First-principles data

Hf3ZrNi4Ga2Sb2 (space group C2), -2.4% uniaxial strain along [001] | r²SCAN | mean atomic volume: 17 Å³ per atom
Pb$_{2}$HgS$_{2}$I$_{2}$ (space group C2/m) | r2SCAN+rVV10 | mean atomic volume: 32 Å³ per atom
Ti$_{3}$Si$_{5}$ (space group P$\bar{6}$2m) | MACE-MPA-0 (machine-learned potential) | mean atomic volume: 15 Å³ per atom
Rb$_{3}$Pt$_{2}$O$_{6}$ (space group R$\bar{3}$) | r²SCAN | mean atomic volume: 18 Å³ per atom